At the GGA-PBEsol level, Ga5N2P2Sb [R3m] shows a volume of the conventional unit cell (hexagonal axes) of 535.9 Å³, a number of atoms in the cell of 30 and a volume per atom of 17.86 Å³.
According to DFT-LDA, cubic Ti2C has a unit cell volume of 607.7 Å³ and a number of atoms in the cell of 48.
At the SevenNet-l3i5 (machine-learned potential) level, NiCo2Rh [P4mm] shows a volume of the unit cell (4 atoms) of 47.36 Å³.
At the r2SCAN+D3(BJ) level, Sn3CdZn2Sr3Ba3 [Imm2] shows a volume of the conventional unit cell of 811.8 Å³ and a number of formula units Z of 2.
According to GGA-PBEsol, Cu7Li3 [C2/m] has a cell volume V (Z = 2) of 231.8 Å³.
At the MACE-MPA-0 (machine-learned potential) level, Ru2TaZrBa4O12 [R-3m] shows a conventional cell volume (hexagonal axes, Z = 3) of 891.0 Å³ and a volume per atom of 14.85 Å³.
According to GGA-PBEsol, Hf2Zr3CN4 [R-3m] has a unit cell volume (hexagonal axes, Z = 3) of 354.1 Å³.
At the HSE level, MoTaN2 [P-6m2] shows a volume of the conventional unit cell of 41.16 Å³ and a number of atoms in the cell of 4.
According to r2SCAN+rVV10, CaHBr [R-3m] has a unit cell volume (hexagonal axes, 18 atoms) of 403.4 Å³.
According to GGA-PBEsol, SbGaS2Te [Imm2] has a unit cell volume (Z = 4) of 580.6 Å³.
According to PET-OMat-S (machine-learned potential), Ga2Hg2Y [I4/mmm] has a volume of the conventional unit cell of 225.4 Å³ and a number of formula units Z of 2.
According to r2SCAN+rVV10, Ta3Ga2N [P4132] has a conventional cell volume of 337.4 Å³, a number of atoms in the cell of 24 and a volume per atom of 14.06 Å³.